DFT-r2SCAN gives YIr2Ga2 [P4/nmm] an Y 4d PDOS at EF (states/eV/Y atom) of 0.47, an Ir 5d PDOS at EF (states/eV/Ir atom) of 0.35, a Ga 4s PDOS at EF (states/eV/Ga atom) of 0.048 and a Ga 4p PDOS at EF (states/eV/Ga atom) of 0.30.

DFT-r2SCAN predicts that VRu2Zn [Fm-3m] has a V 3d PDOS at EF (states/eV/V atom) of 0.46, a Ru 4d PDOS at EF (states/eV/Ru atom) of 1.20 and a Zn 3d PDOS at EF (states/eV/Zn atom) of 0.047.

DFT-r2SCAN predicts that Zr5Sn3Te [P63/mcm] has a Zr 4d PDOS at EF (states/eV/Zr atom) of 0.49, a Sn 5s PDOS at EF (states/eV/Sn atom) of 0.003, a Sn 5p PDOS at EF (states/eV/Sn atom) of 0.048, a Te 5s PDOS at EF (states/eV/Te atom) of 0.003 and a Te 5p PDOS at EF (states/eV/Te atom) of 0.088.

DFT-r2SCAN predicts that HfNiRhZn [F-43m] has a Hf 5d PDOS at EF (states/eV/Hf atom) of 0.65, a Ni 3d PDOS at EF (states/eV/Ni atom) of 0.73, a Rh 4d PDOS at EF (states/eV/Rh atom) of 0.52 and a Zn 3d PDOS at EF (states/eV/Zn atom) of 0.011.

DFT-r2SCAN predicts that Mn7ZnN2 [P4/mmm] has a Mn 3d PDOS at EF (states/eV/Mn atom) of 0.28, a Zn 3d PDOS at EF (states/eV/Zn atom) of 0.004 and a N 2p PDOS at EF (states/eV/N atom) of 0.026.

DFT-r2SCAN gives Sc2Rh5B2Sb [P4/mbm] a Sc 3d PDOS at EF (states/eV/Sc atom) of 0.27, a Rh 4d PDOS at EF (states/eV/Rh atom) of 0.27, a B 2p PDOS at EF (states/eV/B atom) of 0.11, a Sb 5s PDOS at EF (states/eV/Sb atom) of 0.063 and a Sb 5p PDOS at EF (states/eV/Sb atom) of 0.16.

DFT-r2SCAN gives La8Te [P-62m] a La 5d PDOS at EF (states/eV/La atom) of 1.21, a La 4f PDOS at EF (states/eV/La atom) of 0.12, a Te 5s PDOS at EF (states/eV/Te atom) of 0.014 and a Te 5p PDOS at EF (states/eV/Te atom) of 0.14.

DFT-r2SCAN gives Tb4MgIr [F-43m] a Tb 5d PDOS at EF (states/eV/Tb atom) of 0.92 and an Ir 5d PDOS at EF (states/eV/Ir atom) of 0.14.

DFT-r2SCAN predicts that Nb4BTe5 [C2/m] has a Nb 4d PDOS at EF (states/eV/Nb atom) of 0.47, a B 2p PDOS at EF (states/eV/B atom) of 0.030, a Te 5s PDOS at EF (states/eV/Te atom) of 0.007 and a Te 5p PDOS at EF (states/eV/Te atom) of 0.16.

DFT-r2SCAN predicts that Y3CoC4 [P-1] has an Y 4d PDOS at EF (states/eV/Y atom) of 0.35, a Co 3d PDOS at EF (states/eV/Co atom) of 0.27 and a C 2p PDOS at EF (states/eV/C atom) of 0.12.

DFT-r2SCAN gives PtRhO4 [P2/m] a Pt 5d PDOS at EF (states/eV/Pt atom) of 0.31, a Rh 4d PDOS at EF (states/eV/Rh atom) of 0.80 and an O 2p PDOS at EF (states/eV/O atom) of 0.26.

DFT-r2SCAN predicts that Rh5Ir4Cu [P4/mmm] has a Rh 4d PDOS at EF (states/eV/Rh atom) of 1.07, an Ir 5d PDOS at EF (states/eV/Ir atom) of 1.06 and a Cu 3d PDOS at EF (states/eV/Cu atom) of 0.32.

DFT-r2SCAN predicts that KNa6Au4 [P-6m2] has an Au 5d PDOS at EF (states/eV/Au atom) of 0.030.

DFT-r2SCAN gives V5Ru6Si [P2/m] a V 3d PDOS at EF (states/eV/V atom) of 0.84, a Ru 4d PDOS at EF (states/eV/Ru atom) of 0.43 and a Si 3p PDOS at EF (states/eV/Si atom) of 0.16.

DFT-r2SCAN gives Ca6Cu2Sn7 [C2/m] a Ca 3d PDOS at EF (states/eV/Ca atom) of 0.21, a Cu 3d PDOS at EF (states/eV/Cu atom) of 0.11, a Sn 5s PDOS at EF (states/eV/Sn atom) of 0.030 and a Sn 5p PDOS at EF (states/eV/Sn atom) of 0.31.

DFT-r2SCAN predicts that Y10Sn4C3 [I4/mmm] has an Y 4d PDOS at EF (states/eV/Y atom) of 0.56, a Sn 5s PDOS at EF (states/eV/Sn atom) of 0.004, a Sn 5p PDOS at EF (states/eV/Sn atom) of 0.069 and a C 2p PDOS at EF (states/eV/C atom) of 0.044.

DFT-r2SCAN predicts that Ca2Ag4InSn3 [P-4m2] has a Ca 3d PDOS at EF (states/eV/Ca atom) of 0.36, an Ag 4d PDOS at EF (states/eV/Ag atom) of 0.082, an In 5s PDOS at EF (states/eV/In atom) of 0.091, an In 5p PDOS at EF (states/eV/In atom) of 0.43, a Sn 5s PDOS at EF (states/eV/Sn atom) of 0.040 and a Sn 5p PDOS at EF (states/eV/Sn atom) of 0.71.

DFT-r2SCAN gives V3MoFe2 [P4/mmm] a V 3d PDOS at EF (states/eV/V atom) of 0.82, a Mo 4d PDOS at EF (states/eV/Mo atom) of 0.33 and a Fe 3d PDOS at EF (states/eV/Fe atom) of 0.45.

DFT-r2SCAN gives Hf5Si3 [P63/mcm] a Hf 5d PDOS at EF (states/eV/Hf atom) of 0.50 and a Si 3p PDOS at EF (states/eV/Si atom) of 0.071.

DFT-r2SCAN gives YIr2In5 [Immm] an Y 4d PDOS at EF (states/eV/Y atom) of 0.30, an Ir 5d PDOS at EF (states/eV/Ir atom) of 0.40, an In 5s PDOS at EF (states/eV/In atom) of 0.036 and an In 5p PDOS at EF (states/eV/In atom) of 0.26.

DFT-r2SCAN predicts that AgAu6Sn [Amm2] has an Ag 4d PDOS at EF (states/eV/Ag atom) of 0.053, an Au 5d PDOS at EF (states/eV/Au atom) of 0.092, a Sn 5s PDOS at EF (states/eV/Sn atom) of 0.12 and a Sn 5p PDOS at EF (states/eV/Sn atom) of 0.50.

DFT-r2SCAN gives Ti6RhAl2 [P-62m] a Ti 3d PDOS at EF (states/eV/Ti atom) of 1.05, a Rh 4d PDOS at EF (states/eV/Rh atom) of 0.23 and an Al 3p PDOS at EF (states/eV/Al atom) of 0.25.

DFT-r2SCAN gives Y5Rh2Te [I4/mcm] an Y 4d PDOS at EF (states/eV/Y atom) of 0.98, a Rh 4d PDOS at EF (states/eV/Rh atom) of 0.42, a Te 5s PDOS at EF (states/eV/Te atom) of 0.011 and a Te 5p PDOS at EF (states/eV/Te atom) of 0.11.

DFT-r2SCAN predicts that NiIn2 [Fm-3m] has a Ni 3d PDOS at EF (states/eV/Ni atom) of 0.44, an In 5s PDOS at EF (states/eV/In atom) of 0.054 and an In 5p PDOS at EF (states/eV/In atom) of 0.33.

DFT-r2SCAN gives Y5Pd4Ge6 [Immm] an Y 4d PDOS at EF (states/eV/Y atom) of 0.38, a Pd 4d PDOS at EF (states/eV/Pd atom) of 0.13, a Ge 4s PDOS at EF (states/eV/Ge atom) of 0.010 and a Ge 4p PDOS at EF (states/eV/Ge atom) of 0.17.

DFT-r2SCAN gives Co2PdPt [Cmmm] a Co 3d PDOS at EF (states/eV/Co atom) of 0.96, a Pd 4d PDOS at EF (states/eV/Pd atom) of 0.27 and a Pt 5d PDOS at EF (states/eV/Pt atom) of 0.32.

r²SCAN+U predicts that Ba2MnReO6 [Fm-3m] has a Ba 5d PDOS at EF (states/eV/Ba atom) of 0.083, a Mn 3d PDOS at EF (states/eV/Mn atom) of 0.080, a Re 5d PDOS at EF (states/eV/Re atom) of 1.82 and an O 2p PDOS at EF (states/eV/O atom) of 0.19.

DFT-r2SCAN gives V12Ga3P [Pmmm] a V 3d PDOS at EF (states/eV/V atom) of 1.22, a Ga 4s PDOS at EF (states/eV/Ga atom) of 0.021, a Ga 4p PDOS at EF (states/eV/Ga atom) of 0.29 and a P 3p PDOS at EF (states/eV/P atom) of 0.11.

r²SCAN+rVV10 predicts that Ba6SbI3Br2 [C2/m] has a Ba 5d PDOS at EF (states/eV/Ba atom) of 0.88, a Sb 5s PDOS at EF (states/eV/Sb atom) of 0.012, a Sb 5p PDOS at EF (states/eV/Sb atom) of 0.083, an I 5p PDOS at EF (states/eV/I atom) of 0.045 and a Br 4p PDOS at EF (states/eV/Br atom) of 0.034.

DFT-r2SCAN predicts that Pd4PtAu5 [P-1] has a Pd 4d PDOS at EF (states/eV/Pd atom) of 0.86, a Pt 5d PDOS at EF (states/eV/Pt atom) of 1.03 and an Au 5d PDOS at EF (states/eV/Au atom) of 0.14.

DFT-r2SCAN gives ordered YIn0.8Al0.2 [P4/mmm] an Y 4d PDOS at EF (states/eV/Y atom) of 0.58, an In 5s PDOS at EF (states/eV/In atom) of 0.049, an In 5p PDOS at EF (states/eV/In atom) of 0.18 and an Al 3p PDOS at EF (states/eV/Al atom) of 0.15.

DFT-r2SCAN predicts that La2Pd4CuAs3 [P-4m2] has a La 5d PDOS at EF (states/eV/La atom) of 0.42, a La 4f PDOS at EF (states/eV/La atom) of 0.086, a Pd 4d PDOS at EF (states/eV/Pd atom) of 0.25, a Cu 3d PDOS at EF (states/eV/Cu atom) of 0.088, an As 4s PDOS at EF (states/eV/As atom) of 0.022 and an As 4p PDOS at EF (states/eV/As atom) of 0.34.